Computed values

According to r²SCAN, KNaMg2Si4O10F2 (C2/m) has an effective electron mass in the a direction of 0.48 mₑ, an electron mass parallel to the b-axis of 0.49 mₑ and a conduction-band effective mass normal to the (001) plane of 0.56 mₑ. At the r²SCAN level, TlPHS3 (C2/m) shows an electron mass parallel to the b-axis of 0.31 mₑ, an effective electron mass in the a direction of 0.37 mₑ and a conduction-band effective mass normal to the (001) plane of 1.9 mₑ. According to r²SCAN+rVV10, Au2BaGeSe4 (I222) has an effective mass of electrons along the crystallographic c axis of 0.39 mₑ, an effective electron mass in the a direction of 0.47 mₑ and an electron mass parallel to the b-axis of 0.57 mₑ. According to r²SCAN, La2CuInSe5 (Pnma) has an electron mass parallel to the b-axis of 0.27 mₑ, an effective electron mass in the a direction of 0.29 mₑ and an effective mass of electrons along the crystallographic c axis of 1.1 mₑ.